Computed values

cadmium telluride / r2SCAN with independent particles and G0W0's gap, at long wavelengths / long-wave birefringence by independent particles 0.000 / long-wave refractive index by independent particles 2.62; vs expt.: refractive index 2.6 (approximate)
CuIn₃Sb₂Te₂ (#115) / r2SCAN with independent particles and HSE06's gap, at long wavelengths / long-wave birefringence by independent particles 0.074 / long-wave refractive index by independent particles 3.40